DFT results

orthorhombic Mg2RuIn [Imm2] by r2SCAN meta-GGA → unit cell volume 140.2 Å³, number of formula units Z 2
rhombohedral MgSc2HfO6 [R3] by SevenNet-0 (machine-learned potential) → unit cell volume (hexagonal axes) 354.7 Å³, number of formula units Z 3
monoclinic Ca2TaN3 [C2/m] by DFT-LDA → unit cell volume (Z = 4) 294.5 Å³
tetragonal Hg3STe2 [I-4m2] by Stillinger-Weber (force field) → unit cell volume (Z = 2) 366.9 Å³
orthorhombic Cs3Au2Br [Immm] by HSE06 hybrid DFT → unit cell volume 614.0 Å³, number of formula units Z 2
MnP-type nickel monosilicide [Pnma] by r2SCAN meta-GGA → unit cell volume 95.22 Å³, number of atoms in the cell 8
fluorite-type PtSn2 [Fm-3m] by DFT (PBEsol) → unit cell volume (Z = 4) 269.3 Å³, volume per atom 22.44 Å³
hexagonal barium carbonate (BaCO3) [P-62m] by r2SCAN meta-GGA → unit cell volume (15 atoms) 220.5 Å³
Mo5Pt4 [I4/mmm] by r2SCAN meta-GGA → unit cell volume (18 atoms) 275.6 Å³
Hf2ZrMoO8 [P-42m] by DFT (PBEsol) → unit cell volume (12 atoms) 127.8 Å³, volume per atom 10.65 Å³
monoclinic Pt4AlSi3 [Pm] by r2SCAN meta-GGA → unit cell volume 121.1 Å³, number of atoms in the cell 8
rhombohedral MoSiC2 [R3m] by PET-MAD-S 1.6 (machine-learned potential) → unit cell volume (hexagonal axes) 138.1 Å³, number of formula units Z 3
trigonal ScCu2AlO4 [P-3m1] by SevenNet-0 (machine-learned potential) → unit cell volume (Z = 1) 92.76 Å³
trigonal BaHfWO6 [P312] by PBE0 → unit cell volume 142.4 Å³, number of formula units Z 1
orthorhombic La2NiAu [Pmc21] by r2SCAN meta-GGA → unit cell volume (8 atoms) 202.7 Å³
tetragonal V2Se8I [I422] by PET-MAD-S 1.6 (machine-learned potential) → unit cell volume 1185 Å³, number of atoms in the cell 44
Sc4C2Br5 [C2/m] by r2SCAN+rVV10 → unit cell volume (Z = 2) 466.2 Å³, volume per atom 21.19 Å³
Co3Fe5 [Pmm2] by SevenNet-0 (machine-learned potential) (remark: doubtful: it relaxed to a cell whose proportions differ from the given one's by over 8%) → unit cell volume (Z = 1) 83.04 Å³, volume per atom 10.38 Å³
zinc rhodium oxide spinel by PET-OMat-S+D3(BJ) (machine-learned potential) → unit cell volume (56 atoms) 626.9 Å³, volume per atom 11.19 Å³
Mn2Fe5Co [P-6m2] by MEAM (force field) → unit cell volume 94.50 Å³, number of formula units Z 1
triclinic W2HfMoSe8 [P1] by rev-vdW-DF2 → unit cell volume 253.9 Å³, number of atoms in the cell 12
tetragonal PdSnGe [P4/nmm] by r2SCAN meta-GGA → unit cell volume 115.3 Å³, number of formula units Z 2
dhcp aluminum by rSCAN → unit cell volume 63.88 Å³, number of atoms in the cell 4
NaSiNS [Pca21] by r2SCAN meta-GGA → unit cell volume 245.9 Å³, number of atoms in the cell 16
β-bismuth tetratitanate by HSE06 hybrid DFT → unit cell volume (34 atoms) 412.4 Å³
tetragonal BaInAl [I4/mmm] by r2SCAN meta-GGA → unit cell volume 383.1 Å³, number of atoms in the cell 12, volume per atom 31.93 Å³
tetragonal LaAu2Ge2 [I4/mmm] by LAK → unit cell volume 220.1 Å³, number of atoms in the cell 10, volume per atom 22.01 Å³
FeCdSn2SbAs3 [Cm] by PET-OMat-S (machine-learned potential) (remark: not the ground state) → unit cell volume (Z = 2) 459.7 Å³, volume per atom 28.73 Å³
monoclinic MgIrAs2Se6 [P21] by r2SCAN+rVV10 → unit cell volume 1862 Å³, number of formula units Z 8
orthorhombic BaSrHf2O6 [Cmcm] by r2SCAN meta-GGA → unit cell volume 561.8 Å³, number of formula units Z 4, volume per atom 14.04 Å³
monoclinic ordered Hg0.4Zn0.6O [Pc] by r2SCAN+rVV10 → unit cell volume 1066 Å³, number of atoms in the cell 80, volume per atom 13.32 Å³
orthorhombic PbBi2HfO6 [Pmm2] by DFT (PBEsol) → unit cell volume (10 atoms) 170.2 Å³